First-principles data

Task: estimate the r²SCAN+rVV10 shifted to the HSE06 gap result for AgCuCl4 [C2/c].
Answer: refractive index at long wavelengths 2.64, electronic permittivity 6.97, birefringence at long wavelengths 1.747, birefringence at 589 nm 1.903 and onset of direct absorption at 1 per μm 1.60 eV

Task: estimate the r²SCAN+rVV10 result for C10H13N3O [P-1].
Answer: hole mass (normal to the ac plane) 6.3 m_e and hole mass (at 2° from a) 18 m_e